Computed values

We ran MACE-MPA-0 (machine-learned potential) on TiIrCo4 [No. 216] and found that its cell volume is 294.2 Å³ and its number of atoms in the cell is 24.
When CaPbF4 [No. 166] is calculated with LDA, the cell volume (hexagonal axes) is 260.1 Å³ and the number of atoms in the cell is 18.
We ran r²SCAN on Mg2SSe [No. 115] and found that its cell volume is 97.27 Å³ and its number of atoms in the cell is 4.
We ran LDA on VAu [P21/m] and found that its cell volume (4 atoms) is 59.68 Å³.